DFT results

We ran DFT-PBEsol on Li₂CaSi₃ (Cmcm, no. 63) and found that its conventional cell volume (24 atoms) is 411.6 Å³.
We ran DFT-PBEsol on AuCuPdSn (Ama2, no. 40) and found that its conventional cell volume (Z = 4) is 256.1 Å³.